{"formula": "Sn₅Te₆", "sg": "No. 12", "xc": "MACE-MPA-0 (machine-learned potential)", "VRH shear modulus G [GPa]": 15.72, "VRH Young's modulus [GPa]": 39.21, "polycrystalline Poisson's ratio ν (Hill average)": 0.247, "polycrystalline longitudinal elastic wave velocity v_l [km/s]": 2.755, "aggregate shear-wave velocity V_S [km/s]": 1.597, "θ_D^el [K]": 164.1}
{"formula": "AgIn3Sb2Te2", "sg": "P-4m2", "xc": "vdW-DF-C09", "VRH shear modulus G [GPa]": 16.20, "VRH Young's modulus [GPa]": 43.25, "elastic stiffness constant C11 [GPa]": 67.32, "elastic stiffness constant C12 [GPa]": 25.81, "elastic stiffness constant C13 [GPa]": 37.23, "elastic stiffness constant C33 [GPa]": 57.02}
{"formula": "Bi₂Ir", "sg": "No. 225", "xc": "PET-OMAD-S (machine-learned potential)", "VRH shear modulus G [GPa]": 32.00, "VRH Young's modulus [GPa]": 87.14, "elastic stiffness constant C11 [GPa]": 164.3, "elastic stiffness constant C12 [GPa]": 75.31, "elastic stiffness constant C44 [GPa]": 25.59, "polycrystalline Poisson's ratio ν (Hill average)": 0.362}
{"formula": "NbVZr2Ti4As4", "sg": "Amm2", "xc": "MACE-MPA-0 (machine-learned potential)", "VRH shear modulus G [GPa]": 69.20, "VRH Young's modulus [GPa]": 179.5, "polycrystalline Poisson's ratio ν (Hill average)": 0.297, "polycrystalline longitudinal elastic wave velocity v_l [km/s]": 5.939, "aggregate shear-wave velocity V_S [km/s]": 3.191, "θ_D^el [K]": 415.4}
{"formula": "Ag₂Cl₃K", "sg": "No. 71", "xc": "SevenNet-l3i5 (machine-learned potential)", "VRH shear modulus G [GPa]": 6.55, "VRH Young's modulus [GPa]": 18.02, "polycrystalline Poisson's ratio ν (Hill average)": 0.375, "polycrystalline longitudinal elastic wave velocity v_l [km/s]": 2.960, "aggregate shear-wave velocity V_S [km/s]": 1.325, "θ_D^el [K]": 148.7}
{"formula": "GdO₂", "sg": "No. 12", "xc": "GGA-PBEsol", "VRH shear modulus G [GPa]": 56.22, "VRH Young's modulus [GPa]": 149.8, "max. atomic spin moment m_s [Bohr magnetons]": 6.849, "polycrystalline Poisson's ratio ν (Hill average)": 0.332, "polycrystalline longitudinal elastic wave velocity v_l [km/s]": 5.303, "aggregate shear-wave velocity V_S [km/s]": 2.657}
{"formula": "CuHfSc", "sg": "No. 107", "xc": "PET-MAD-S 1.6 (machine-learned potential)", "VRH shear modulus G [GPa]": 39.53, "VRH Young's modulus [GPa]": 102.5, "elastic stiffness constant C11 [GPa]": 126.6, "elastic stiffness constant C12 [GPa]": 48.12, "elastic stiffness constant C13 [GPa]": 70.23, "elastic stiffness constant C33 [GPa]": 125.5}
{"formula": "CaO₆SeZr", "sg": "No. 149", "case": "in the CaZrTeO₆ lattice", "xc": "r²SCAN", "VRH shear modulus G [GPa]": 45.38, "VRH Young's modulus [GPa]": 114.8, "elastic stiffness constant C11 [GPa]": 213.7, "elastic stiffness constant C12 [GPa]": 97.21, "elastic stiffness constant C13 [GPa]": 28.98}
{"formula": "ZnHgTeSe", "sg": "Cm", "xc": "GGA-PBEsol", "VRH shear modulus G [GPa]": 18.73, "VRH Young's modulus [GPa]": 50.03, "polycrystalline Poisson's ratio ν (Hill average)": 0.336, "polycrystalline longitudinal elastic wave velocity v_l [km/s]": 3.288, "aggregate shear-wave velocity V_S [km/s]": 1.636, "θ_D^el [K]": 179.9}
{"formula": "Cu₂NiSr", "sg": "No. 160", "xc": "PET-OMat-S (machine-learned potential)", "VRH shear modulus G [GPa]": 26.36, "VRH Young's modulus [GPa]": 68.95, "elastic stiffness constant C11 [GPa]": 140.6, "elastic stiffness constant C12 [GPa]": 57.38, "elastic stiffness constant C13 [GPa]": 21.20, "elastic stiffness constant C33 [GPa]": 86.00}
{"formula": "AlCu₅", "sg": "No. 65", "xc": "EAM (force field)", "VRH shear modulus G [GPa]": 19.59, "VRH Young's modulus [GPa]": 54.41, "polycrystalline Poisson's ratio ν (Hill average)": 0.389, "polycrystalline longitudinal elastic wave velocity v_l [km/s]": 3.794, "aggregate shear-wave velocity V_S [km/s]": 1.617, "θ_D^el [K]": 233.0}
{"formula": "As₂CsHMoO₉", "sg": "No. 14", "xc": "GGA-PBEsol", "VRH shear modulus G [GPa]": 9.31, "VRH Young's modulus [GPa]": 23.47, "polycrystalline Poisson's ratio ν (Hill average)": 0.261, "polycrystalline longitudinal elastic wave velocity v_l [km/s]": 2.786, "aggregate shear-wave velocity V_S [km/s]": 1.584, "θ_D^el [K]": 204.9}
{"formula": "Ag₂HgSSe₃Sn", "sg": "No. 8", "xc": "r²SCAN", "VRH shear modulus G [GPa]": 12.88, "VRH Young's modulus [GPa]": 35.48, "polycrystalline Poisson's ratio ν (Hill average)": 0.377, "polycrystalline longitudinal elastic wave velocity v_l [km/s]": 3.264, "aggregate shear-wave velocity V_S [km/s]": 1.450, "θ_D^el [K]": 161.9}
{"formula": "AlGa₄N₅", "sg": "No. 87", "xc": "PET-OMAD-S+D3(BJ) (machine-learned potential)", "VRH shear modulus G [GPa]": 166.5, "VRH Young's modulus [GPa]": 408.0, "elastic stiffness constant C11 [GPa]": 429.9, "elastic stiffness constant C12 [GPa]": 138.2, "elastic stiffness constant C13 [GPa]": 176.0, "elastic stiffness constant C33 [GPa]": 386.8}
{"formula": "Br", "sg": "No. 14", "xc": "rev-vdW-DF2", "VRH shear modulus G [GPa]": 8.31, "VRH Young's modulus [GPa]": 20.83, "polycrystalline Poisson's ratio ν (Hill average)": 0.253}
{"formula": "Lu₄SbSe₃", "sg": "No. 139", "xc": "MACE-MPA-0 (machine-learned potential)", "VRH shear modulus G [GPa]": 35.77, "VRH Young's modulus [GPa]": 93.09, "elastic stiffness constant C11 [GPa]": 188.9, "elastic stiffness constant C12 [GPa]": 20.23, "elastic stiffness constant C13 [GPa]": 23.65, "elastic stiffness constant C33 [GPa]": 190.5}
{"formula": "Hg₂MgSeTe₂", "sg": "No. 156", "xc": "r²SCAN", "VRH shear modulus G [GPa]": 14.54, "VRH Young's modulus [GPa]": 39.07, "elastic stiffness constant C11 [GPa]": 67.74, "elastic stiffness constant C12 [GPa]": 33.41, "elastic stiffness constant C13 [GPa]": 26.59}
{"formula": "C₄MoV₃", "sg": "No. 123", "xc": "MACE-MPA-0 (machine-learned potential)", "VRH shear modulus G [GPa]": 177.9, "VRH Young's modulus [GPa]": 452.2, "elastic stiffness constant C11 [GPa]": 580.4, "elastic stiffness constant C12 [GPa]": 276.6, "elastic stiffness constant C13 [GPa]": 152.8, "elastic stiffness constant C33 [GPa]": 639.4}
{"formula": "RhTi₄", "sg": "No. 166", "xc": "MACE-MPA-0 (machine-learned potential)", "VRH shear modulus G [GPa]": 44.27, "VRH Young's modulus [GPa]": 121.0, "elastic stiffness constant C11 [GPa]": 199.7, "elastic stiffness constant C12 [GPa]": 116.9, "elastic stiffness constant C13 [GPa]": 125.6, "elastic stiffness constant C33 [GPa]": 226.3}
{"formula": "Br₃Cs₂I", "sg": "No. 8", "xc": "PET-OMAD-S (machine-learned potential)", "VRH shear modulus G [GPa]": 3.18, "VRH Young's modulus [GPa]": 8.49, "maximum zone-centre vibrational frequency of the computational cell [cm^-1]": 193.9, "polycrystalline Poisson's ratio ν (Hill average)": 0.334, "polycrystalline longitudinal elastic wave velocity v_l [km/s]": 1.843, "aggregate shear-wave velocity V_S [km/s]": 0.920}
{"formula": "Co₃Ge₃SiV", "sg": "No. 146", "xc": "PET-OMat-S (machine-learned potential)", "VRH shear modulus G [GPa]": 69.78, "VRH Young's modulus [GPa]": 182.2, "elastic stiffness constant C11 [GPa]": 248.2, "elastic stiffness constant C12 [GPa]": 104.0, "elastic stiffness constant C13 [GPa]": 115.4, "elastic stiffness constant C33 [GPa]": 240.8}
{"formula": "Al₄CuGdGe₂", "sg": "No. 166", "xc": "PET-OMat-S (machine-learned potential)", "VRH shear modulus G [GPa]": 43.27, "VRH Young's modulus [GPa]": 108.0, "elastic stiffness constant C11 [GPa]": 139.9, "elastic stiffness constant C12 [GPa]": 45.71, "elastic stiffness constant C13 [GPa]": 40.21, "elastic stiffness constant C33 [GPa]": 113.7}
{"formula": "defect chalcopyrite Ga₂Se₄Zn", "xc": "PET-OMAD-S (machine-learned potential)", "VRH shear modulus G [GPa]": 26.96, "VRH Young's modulus [GPa]": 66.29, "elastic stiffness constant C11 [GPa]": 60.66, "elastic stiffness constant C12 [GPa]": 27.52, "elastic stiffness constant C13 [GPa]": 30.66, "elastic stiffness constant C33 [GPa]": 70.08}
{"formula": "AlBiSe", "sg": "No. 11", "xc": "rVV10", "VRH shear modulus G [GPa]": 10.80, "VRH Young's modulus [GPa]": 27.51, "polycrystalline Poisson's ratio ν (Hill average)": 0.274}